| crystal | symmetry | functional | remark | result |
|---|---|---|---|---|
| Th2RuHgPb2 | P63mc | r²SCAN | - | unit-cell volume (12 atoms) 333.2 Å³ |
| delafossite AgCoO2 | R-3m | PBE | - | unit-cell volume (hexagonal axes, Z = 3) 131.5 Å³; volume per atom 10.96 Å³ |
| Ir4CuAlGa2 | Amm2 | PET-OMAD-S (machine-learned potential) | - | unit-cell volume 427.0 Å³; number of atoms in the cell 32 |
| V2CAs | P63/mmc | HSEsol | - | unit-cell volume (Z = 2) 89.84 Å³; volume per atom 11.23 Å³ |
| Hf2TiNiSi4 | Pmm2 | r²SCAN | - | unit-cell volume 123.3 Å³; number of atoms in the cell 8 |
| PdNi | Fd-3m | PBEsol | - | unit-cell volume 406.9 Å³; number of atoms in the cell 32; volume per atom 12.72 Å³ |
| MnTe | Fm-3m | PET-OMat-S (machine-learned potential) | not the ground state | unit-cell volume 191.3 Å³; number of atoms in the cell 8; volume per atom 23.91 Å³ |
| LaCoAl4 | Cmcm | r²SCAN | - | unit-cell volume (Z = 4) 440.4 Å³ |
| TiVIr2 | Amm2 | r²SCAN | - | unit-cell volume (Z = 2) 114.2 Å³ |
| Nb2Pd | Fmmm | r²SCAN | - | unit-cell volume 201.4 Å³; number of atoms in the cell 12 |
| Zr5Al2C3 | R-3m | HSE06 | - | unit-cell volume (hexagonal axes, 30 atoms) 492.1 Å³ |
| CdSbP | R3m | PBEsol | - | unit-cell volume (hexagonal axes, Z = 3) 204.3 Å³ |
| IrCoSi2 | P21 | PBE | - | unit-cell volume 98.55 Å³; number of formula units Z 2 |
| GeSSe | Pc | PET-OMAD-S (machine-learned potential) | - | unit-cell volume (Z = 4) 300.9 Å³; volume per atom 25.07 Å³ |
| SrMgOS | Cmcm | r²SCAN | - | unit-cell volume (16 atoms) 294.7 Å³ |
| RbAuICl | R3m | optPBE-vdW | doubtful: it relaxed to a cell whose proportions differ from the given one's by over 8% | unit-cell volume (hexagonal axes) 597.9 Å³; number of atoms in the cell 12; volume per atom 49.83 Å³ |